- alpha-quartz silica (P3₂21), silicon-site magnesium (Mg_Si): HSE spin magnetic moment in the -1 charge state 1 μB, spin magnetic moment in the -2 charge state 0 μB
- zinc selenide, hydrogen in an interstitial position next to selenium-site chlorine (Hᵢ–Cl_Se): HSE (remark: Cl_Se–H_i(+2) is lower with its parts further apart) spin magnetic moment in the +2 charge state 0 μB
- gallium antimonide, antimony vacancy next to antimony-site tellurium (V_Sb–Te_Sb): HSE (remark: Te_Sb–v_Sb can rearrange into a lower defect) spin magnetic moment in the -2 charge state 0 μB
- cubic Y2O3 (Ia-3), Al on Y's site next to a vacancy of Y: HSE (remark: the host may rearrange around Al_Y–v_Y(-1)) spin magnetic moment in the -1 charge state 0 μB
- 4H-SiC (P63mc), Ti on Si's site next to a vacancy of C: HSE spin magnetic moment in the +2 charge state 0 μB, spin magnetic moment in the +1 charge state 1 μB, spin magnetic moment in the -1 charge state 1 μB, spin magnetic moment in the -2 charge state 0 μB
- monoclinic hafnium oxide, hafnium-site scandium next to oxygen-site sulfur (Sc_Hf–S_O): HSE (remark: a level of S_O–Sc_Hf may be missing) spin magnetic moment in the +3 charge state 0 μB, spin magnetic moment in the +1 charge state 0 μB, spin magnetic moment in the -1 charge state 0 μB
- sinoite (disilicon dinitride oxide), silicon-site boron next to silicon-site boron (B_Si–B_Si): HSE (remark: the host may rearrange around B_Si–B_Si(0)) spin magnetic moment in the 0 charge state 0 μB
- monoclinic zirconia, zirconium vacancy next to zirconium-site tantalum (V_Zr–Ta_Zr): HSE spin magnetic moment in the -3 charge state 0 μB
- silicon, hydrogen in an interstitial position next to substitutional antimony (Hᵢ–Sb_Si): HSE spin magnetic moment in the +2 charge state 0 μB, spin magnetic moment in the 0 charge state 0 μB
- rhombohedral perovskite lanthanum aluminate, oxygen vacancy next to aluminum-site magnesium (V_O–Mg_Al): HSE (remark: a level of Mg_Al–v_O may be missing) spin magnetic moment in the +2 charge state 1 μB, spin magnetic moment in the +1 charge state 0 μB, spin magnetic moment in the 0 charge state 1 μB, spin magnetic moment in the -1 charge state 0 μB
- hexagonal lanthanum oxide, lanthanum-site germanium next to lanthanum-site germanium (Ge_La–Ge_La): HSE (remark: the host may rearrange around Ge_La–Ge_La(+3)) spin magnetic moment in the +3 charge state 1 μB
- β-Si3N4 (P63/m), Mg on Si's site next to Ti on Si's site: HSE (remark: some electrons of Mg_Si–Ti_Si(-3) may be the host's own) spin magnetic moment in the -3 charge state 1 μB